Calculated properties

Within r²SCAN+D3(BJ), 2H-TaS2 is found to have a cell volume of 115.4 Å³ and a number of atoms in the cell of 6.
Ti2VO4 (Fdd2) was studied in HSE06, where its conventional cell volume (Z = 8) equals 604.8 Å³ and its volume per atom equals 10.80 Å³.
Pb6SeTe5 (P2/m) was studied in GFN1-xTB (tight binding), where its volume of the conventional unit cell (12 atoms) equals 352.4 Å³ and its volume per atom equals 29.37 Å³.
Cu2SiTe3 (Pnnm) was studied in HSE06, where its volume of the conventional unit cell equals 660.0 Å³, its number of atoms in the cell equals 24 and its volume per atom equals 27.50 Å³.
Within r²SCAN+rVV10, SnO2 (P42/nmc) is found to have a unit-cell volume (Z = 2) of 67.97 Å³ and a volume per atom of 11.33 Å³.
AgMn2SnSe4 (I-42m) was studied in r²SCAN+rVV10, where its volume of the conventional unit cell (Z = 2) equals 429.8 Å³ and its volume per atom equals 26.86 Å³.
Within MACE-MPA-0 (machine-learned potential), CuPd3Ni4 (R-3m) is found to have a volume of the conventional unit cell (hexagonal axes, 24 atoms) of 310.4 Å³.
Within SevenNet-0 (machine-learned potential), La2InGaO6 (R-3) is found to have a volume of the conventional unit cell (hexagonal axes, 30 atoms) of 399.2 Å³.
RuWO5 (Amm2) was studied in r2SCAN, where its volume of the conventional unit cell (Z = 2) equals 179.8 Å³.
TiW2Pt (Ama2) was studied in r²SCAN+SOC, where its volume of the conventional unit cell equals 250.3 Å³ and its number of formula units Z equals 4.
Within PBE, HfTiSi8C10 (Cm) is found to have a unit cell volume of 450.5 Å³, a number of formula units Z of 2 and a volume per atom of 11.26 Å³.
Y12ZrPd12Sn11 (Amm2) was studied in r2SCAN, where its volume of the unit cell (Z = 4) equals 3149 Å³.